Calculated properties

Task: estimate the DFT-r2SCAN result for InIrSc2 (Fm-3m).
Answer: magnetic moment per formula unit 0.00 μB

Q: What does WC give for NiCoFe (P2/m) (remark: another spin order may be lower)?
A: The magnetic moment is 4.89 μB/formula unit.

Task: estimate the r2SCAN+U+rVV10 result for scacchite (MnCl2) (R-3m).
Answer: total magnetic moment per formula unit 0.00 μB

Q: What does LDA (VWN) give for MnFe2 (P-3m1) (remark: not the ground state)?
A: The total magnetic moment per formula unit is 0.00 μB.